Calculated properties

* MgCd3Te4 (P-43m): r²SCAN+rVV10, harmonic top of the phonon spectrum by r2SCAN 262 cm⁻¹, vibrational entropy at 298 K by r2SCAN 360.8 J/(mol K), most imaginary phonon (negative, or 0 if there is none) by r2SCAN 0 cm⁻¹, root-mean-square displacement of Te along one axis at 0 K by r2SCAN 0.0433 Å, mean frequency of Te's vibrations by r2SCAN 104 cm⁻¹, mean force constant of Te by r2SCAN 102 N/m
* Ga₄Sb₃As (P4̄3m, No. 215): r²SCAN+rVV10, harmonic top of the phonon spectrum by r2SCAN 245 cm⁻¹, vibrational entropy at 298 K by r2SCAN 292.0 J/(mol K), most imaginary phonon (negative, or 0 if there is none) by r2SCAN 0 cm⁻¹, root-mean-square displacement of Sb along one axis at 0 K by r2SCAN 0.038 Å, mean frequency of Sb's vibrations by r2SCAN 133 cm⁻¹, mean force constant of Sb by r2SCAN 161 N/m